Computed values

According to r2SCAN, ReO3-type F3Sc has a differential Raman cross section per unit volume of the strongest line of 0 ×10⁻⁹ per cm per sr, a Raman scattering efficiency integrated over the whole spectrum of 0 ×10⁻⁹ per cm per sr and an average electronic dielectric constant of 2.12.
According to r2SCAN, L12 Ir3Sc has a differential Raman cross section per unit volume of the strongest line of 0 ×10⁻⁹ per cm per sr and a Raman scattering efficiency integrated over the whole spectrum of 0 ×10⁻⁹ per cm per sr.
According to r2SCAN, L12 Al3Hf (Pm-3m, cubic) has a differential Raman cross section per unit volume of the strongest line of 0 ×10⁻⁹ per cm per sr and a Raman scattering efficiency integrated over the whole spectrum of 0 ×10⁻⁹ per cm per sr.